r2SCANh gives O8 Ta2 W1 [Pmma, orthorhombic] a net magnetic moment per formula unit of 0.00 μB. r2SCAN predicts that Hg1 Mg2 [P4/nmm, tetragonal] has a net magnetic moment of 0.00 μB/formula unit. r2SCAN+rVV10 predicts that Ti3Cd3O [Fd-3m] has a total magnetic moment of 0.00 μB/formula unit. PBE gives Cs1 Rb1 Se1 [P4/nmm, tetragonal] a magnetic moment of 0.00 μB/formula unit.